Calculated properties

DFT-LDA run on Sn2GeSi9 (P3m1), neutral Si vacancy (site 3 of 9), 48-atom cell finished: DOS within ~0.4 eV of EF = 0.184 states/eV per atom
r²SCAN+SOC run on AlZn₄Cu₃Y₂ (P4̄m2, no. 115), neutral antisite Al on the Y sublattice, 40-site supercell finished: DOS within ~0.4 eV of EF = 0.469 states/eV per atom
HSE06 hybrid DFT run on AlAu₃ (I4/mcm, no. 140) finished: DOS within ~0.4 eV of EF = 0.196 states/eV per atom
vdW-DF-cx run on B5AlP5As (P3m1), -3% uniaxial strain along [11-20] finished: DOS within ~0.4 eV of EF = 0.121 states/eV per atom
HISS run on InCoHf₂ (P4/mmm, no. 123), FM finished: DOS within ~0.4 eV of EF = 0.490 states/eV per atom, near-EF spin polarization = 6.91 %, maximum local spin moment = 1.703 μ_B
DFT (PBEsol) run on GaIn₆N₂As₅ (R3m, no. 160) finished: DOS within ~0.4 eV of EF = 0.119 states/eV per atom
vdW-DF2 run on PdBaSi₂Ge (Fmm2, no. 42) finished: DOS within ~0.4 eV of EF = 0.391 states/eV per atom, enthalpy of mixing ΔH_mix from the I4mm end members BaPdSi₃ and BaPdGe₃ = 11.14 meV per atom
optB86b-vdW run on Bi₃S₄ (R3̄m, no. 166), I replacing S (3-fold site), 1 of 16 replaced finished: DOS within ~0.4 eV of EF = 0.369 states/eV per atom